Simulation summary

Zr2PI2 (P-3m1) / r2SCAN+rVV10 / CIELAB lightness L* 57 / CIE 1976 a* coordinate 10 / b* -8 / metric chroma C*ab 12
hexagonal TiPt3 (#194) / r²SCAN / CIELAB lightness L* 83 / CIE 1976 a* coordinate 1 / b* 0.00 / metric chroma C*ab 1
tetragonal ScPtIn5 (#123) / r²SCAN / CIELAB lightness L* 83 / CIE 1976 a* coordinate -1 / b* 5 / metric chroma C*ab 5